4H-SiC channel with an amorphous In2Ti2O7 dielectric
functional: DFT (r2SCAN)
remark: a learned potential made the glass
dielectric layer mass density: 5.030 g/cm³
ε_∞ of the gate dielectric: 4.481

ML WSe2 channel with an amorphous Y0.9Nb0.1O1.6 dielectric
functional: DFT (r2SCAN)
remark: a learned potential made the glass; this method failed its lab check
dielectric layer mass density: 4.962 g/cm³
ε_∞ of the gate dielectric: 3.912

4H-SiC channel with an amorphous Mg0.8Al0.2O1.1 dielectric
functional: DFT (r2SCAN)
remark: a learned potential made the glass
dielectric layer mass density: 2.866 g/cm³
ε_∞ of the gate dielectric: 2.799

4H-SiC channel with an amorphous TaO1.82N0.45 dielectric
functional: DFT (r2SCAN)
remark: a learned potential made the glass
dielectric layer mass density: 7.367 g/cm³
ε_∞ of the gate dielectric: 4.704

Si channel with an amorphous La0.6Zr0.4O1.7 dielectric
functional: DFT (r2SCAN)
remark: a learned potential made the glass; this method failed its lab check
dielectric layer mass density: 5.717 g/cm³
ε_∞ of the gate dielectric: 4.247

4H-SiC channel with an amorphous DyTaO4 dielectric
functional: DFT (r2SCAN)
remark: a learned potential made the glass
dielectric layer mass density: 7.96 g/cm³
ε_∞ of the gate dielectric: 3.93

amorphous Sc0.9Ca0.1O1.45 on 4H-SiC
functional: DFT (r2SCAN)
remark: a learned potential made the glass
dielectric layer mass density: 3.38 g/cm³
ε_∞ of the gate dielectric: 3.85

GaN channel with an amorphous Al0.9Ba0.1O1.45 dielectric
functional: DFT (r2SCAN)
remark: a learned potential made the glass
dielectric layer mass density: 3.07 g/cm³
ε_∞ of the gate dielectric: 2.59

GaN channel with an amorphous Ti0.6Sr0.4O1.6 dielectric
functional: DFT (r2SCAN)
remark: a learned potential made the glass
dielectric layer mass density: 3.803 g/cm³
ε_∞ of the gate dielectric: 3.716

4H-SiC channel with an amorphous HfTiO4 dielectric
functional: DFT (r2SCAN)
remark: a learned potential made the glass
dielectric layer mass density: 6.18 g/cm³
ε_∞ of the gate dielectric: 4.40

GaN channel with an amorphous Sc0.7Zr0.3O1.2N0.3 dielectric
functional: DFT (r2SCAN)
remark: a learned potential made the glass
dielectric layer mass density: 4.226 g/cm³
ε_∞ of the gate dielectric: 4.922